{"compound": "Ga4Ag2YCa", "space_group": "Amm2, no. 38", "method": "DFT-r2SCAN", "Drude plasma frequency [eV]": 3.63, "root-mean-square Fermi velocity [×10⁵ m/s]": 6.11, "bulk resistivity × electron mean free path [×10⁻¹⁶ Ω m²]": 24.6, "lowest Drude plasma frequency [eV]": 3.13, "Drude plasma energy (maximum over directions) [eV]": 3.92, "ρ0λ along the best axis [×10⁻¹⁶ Ω m²]": 20.9}
{"compound": "Ge2Si5", "space_group": "I-4m2", "system": "Sn substituting for Ge (site 2 of 2), 12.5% Sn", "method": "GW (G0W0@r2SCAN)", "theoretical widest band gap in the vicinity of the Fermi level [eV]": 0.821, "theoretical energy gap between occupied and unoccupied states [eV]": 0.821}
{"compound": "V3Sb2", "space_group": "C2/m, no. 12", "method": "DFT-r2SCAN", "shear modulus [GPa]": 59.2, "Young's modulus of elasticity [GPa]": 134, "transverse contraction ratio": 0.13, "D_calc [g/cm3]": 7.03, "hydrostatic bulk modulus [GPa]": 58.4, "universal anisotropy": 0.60, "measured": "V3Sb2 (Fe3Sn2 type, R-3m): density 7.27 g/cm³ (X-ray density, X-ray diffraction)"}
{"compound": "Mg2Sb2O7", "space_group": "Fd-3m, no. 227", "method": "DFT-HSE06", "theoretical band gap [eV]": 3.13}
{"compound": "InS", "space_group": "R3m, no. 160", "method": "r2SCAN + spin-orbit coupling", "SOC-induced valence-band spin splitting [meV]": 1, "SOC-induced conduction-band spin splitting [meV]": 160}
{"compound": "Sr2Pd3Ag", "space_group": "P63/mmc", "method": "DFT-r2SCAN", "L* value": 78, "a* coordinate in CIELAB color space": 0.00, "colour coordinate b*": 4, "chroma in the CIE L*a*b* colour space": 4}
{"compound": "Ag2TiF6", "space_group": "P42/mnm", "system": "O on F's site, site 8j at 0.32 0.32 0.37", "method": "r2SCAN with HSE06 band edges", "remark": "further charges may be stable", "(-/0) defect level above the top of the valence band [eV]": 1.92, "(-/0) defect level below the bottom of the conduction band [eV]": 2.30}
{"compound": "In2ZnTeS3", "space_group": "P2/m, no. 10", "system": "600 K", "method": "r2SCAN+rVV10", "size of cubic forces relative to harmonic forces in per cent for classical thermal motion": 28, "percentage share of four-phonon interactions in the scattering of heat-conducting phonons": 16, "100 × κC/(κP + κC)": 9}
{"compound": "Cu6Sc2La", "space_group": "P6/mmm, no. 191", "method": "DFT-r2SCAN", "formation enthalpy [eV per atom]": -0.14}
{"compound": "MnCa2Te3", "space_group": "Cmcm, no. 63", "method": "r2SCAN+rVV10", "ΔE to next VB (same spin) [eV]": 0.00}
{"compound": "CuNi2Hf", "space_group": "I4/mmm, no. 139", "method": "DFT-r2SCAN", "average Bader volume per Hf atom [Å^3]": 12.4, "average Bader volume per Ni atom [Å^3]": 13.4, "average Bader volume per Cu atom [Å^3]": 12.8}
{"compound": "α-NdB3O6", "method": "DFT-r2SCAN", "vibrational Helmholtz energy A_vib at 50 K [meV/atom]": 112, "vibrational Helmholtz energy A_vib at 100 K [meV/atom]": 111, "vibrational Helmholtz energy A_vib at 200 K [meV/atom]": 105, "vibrational Helmholtz energy A_vib at 298 K [meV/atom]": 94, "vibrational Helmholtz energy A_vib at 600 K [meV/atom]": 32, "vibrational Helmholtz energy A_vib at 1000 K [meV/atom]": -98}
{"compound": "LiO8", "space_group": "R-3m, no. 166", "method": "r2SCAN+rVV10", "average phonon frequency [cm-1]": 371, "Debye temperature from the first moment of the phonon density of states [K]": 712, "largest gap in the phonon spectrum [cm-1]": 877, "phonon zero-point energy EZP [meV/atom]": 69.0, "constant-volume specific heat capacity at 298 K [J g⁻¹ K⁻¹]": 1.32}
{"compound": "Pt2Pd5Mn2", "space_group": "P-1, no. 2", "method": "DFT-r2SCAN", "log-log slope of magnetic moment versus volume": 0.36, "hydrostatic bulk modulus [GPa]": 178}
{"compound": "Th2Tl3LiTe6", "space_group": "C2/m, no. 12", "method": "r2SCAN+rVV10", "main component Vzz of the EFG tensor at Li [×10²¹ V/m²]": -0.009, "EFG asymmetry parameter η at the Li site": 0.14, "magnitude of the Li quadrupole coupling constant [MHz]": 0.0084, "highest NQR transition frequency for Li [MHz]": 0.0042, "main component Vzz of the EFG tensor at Th [×10²¹ V/m²]": 1.20, "EFG asymmetry parameter η at the Th site": 0.20}
{"compound": "Ba3SeO6", "space_group": "R-3, no. 148", "method": "HSEsol", "mean atomic volume [Å3/atom]": 15.2}
{"compound": "ZrY3Sb4", "space_group": "P2/c, no. 13", "method": "r2SCAN+rVV10", "Y 4d partial density of states at the Fermi level per eV per Y atom": 0.31, "Zr 4d partial density of states at the Fermi level per eV per Zr atom": 0.96, "Sb 5s partial density of states at the Fermi level per eV per Sb atom": 0.003, "Sb 5p partial density of states at the Fermi level per eV per Sb atom": 0.10}
{"compound": "Tc3Ba6O14", "space_group": "P3, no. 143", "method": "DFT-r2SCAN", "mean atomic volume [Å3/atom]": 18.1}
{"compound": "Mo2TiWS8", "space_group": "Imm2, no. 44", "method": "GFN1-xTB (tight binding)", "theoretical band gap [eV]": 0.00}
{"compound": "Rh2Fe3", "space_group": "C2/m, no. 12", "method": "r2SCAN + spin-orbit coupling", "magnetic hardness parameter": 0.24, "μ₀M_spin [T]": 1.97, "measured": "Fe0.6Rh0.4 (alloy): saturation moment per atom 2.26 μB (0 K)"}
{"compound": "Na2LiRhH6", "space_group": "P-3m1", "system": "-0.8% biaxial strain in the (0001) plane", "method": "HSE06+BSE", "energy of the lowest optically active exciton [eV]": 3.611, "index of refraction n at a wavelength of 589 nm accounting for electron-hole attraction": 2.073}
{"compound": "YMg4Sr3", "space_group": "P4/mmm, no. 123", "method": "DFT-HSE06", "incompressibility [GPa]": 24}
{"compound": "ScGa3N4", "space_group": "Cm", "system": "interstitial H", "method": "r2SCAN with HSE06 band edges", "(-/+) defect level above the top of the valence band [eV]": 2.74, "(-/+) defect level below the bottom of the conduction band [eV]": 0.65}
{"compound": "Ba4In6O13", "space_group": "Iba2", "method": "DFT-r2SCAN", "n(Ba 5p) per atom summed over filled states": 5.9, "Ba 5p-band center vs. VBM (occupied states) [eV]": -11.20, "n(In 5s) per atom summed over filled states": 0.6, "In 5s-band center vs. VBM (occupied states) [eV]": -5.54, "n(In 5p) per atom summed over filled states": 0.8, "In 5p-band center vs. VBM (occupied states) [eV]": -3.61}